Computed values

Q: What does r²SCAN+rVV10 give for Mg3MnSe4 (space group P-43m)?
A: The manganese 3d occupation number per atom is 5.3, the normalized first moment of the occupied Mn 3d projected density of states about the VBM is -2.31 eV, the selenium 4p occupation number per atom is 5.3 and the normalized first moment of the occupied Se 4p projected density of states about the VBM is -2.04 eV.

Q: What does r2SCAN give for Ti2CrPt (space group P4/mmm)?
A: The N_3d(EF) of Ti in states/(eV·Ti atom) is 0.48, the N_3d(EF) of Cr in states/(eV·Cr atom) is 0.54 and the N_5d(EF) of Pt in states/(eV·Pt atom) is 0.23.

Task: estimate the r²SCAN+rVV10 result for hexagonal RbHgSb (space group P6_3/mmc).
Answer: interband part of Im ε(ω) at a photon energy of 0.5 eV 11, interband part of Im ε(ω) at a photon energy of 0.75 eV 8.3, interband part of Im ε(ω) at a photon energy of 1 eV 8.5, interband part of Im ε(ω) at a photon energy of 1.25 eV 6.6, interband part of Im ε(ω) at a photon energy of 1.5 eV 5.7 and interband part of Im ε(ω) at a photon energy of 2 eV 6.2

Task: estimate the r²SCAN with HSE06 band edges result for an O self-interstitial in calcium ferrite-type magnesium aluminum oxide (under the most favorable growth conditions for the defect) (remark: further charges may be stable).
Answer: E_form at the VBM (q = +2) 2.83 eV, E_form at the VBM (q = +1) 3.08 eV, E_form at the VBM (q = 0) 3.53 eV, E_form at the VBM (q = -1) 7.71 eV and E_form at the VBM (q = -2) 11.78 eV

Q: What does r²SCAN+U+rVV10 give for C14H26CoO20S2 (space group P-1)?
A: The absolute value of the nuclear quadrupole coupling constant of sulfur is 3.51 MHz and the highest S NQR frequency is 1.89 MHz.

Task: estimate the r²SCAN+rVV10 result for hexagonal CuS (0001) with a monoclinic CuAl (001) overlayer.
Answer: W_sep 1.60 J m-2 and minimum interfacial distance 2.27 Å

Q: What does r²SCAN+rVV10 with HSE06 band edges give for a C11b TaNi2 (110) contact on hexagonal Si3N4 (0001) (remark: this method failed a lab check: a barrier's change between two metals on one substrate)?
A: The barrier height ΦBn is 4.16 eV and the barrier height ΦBp is 1.63 eV.

Q: What does HSE06 with spin–orbit coupling give for holes in Mg2InSbO6 (space group R3)?
A: The S at carrier concentration 1e+18 cm⁻³ and T = 600 K is 850 μV K⁻¹, the S at carrier concentration 1e+19 cm⁻³ and T = 600 K is 652 μV K⁻¹, the S at carrier concentration 1e+20 cm⁻³ and T = 600 K is 453 μV K⁻¹ and the S at carrier concentration 1e+21 cm⁻³ and T = 600 K is 254 μV K⁻¹.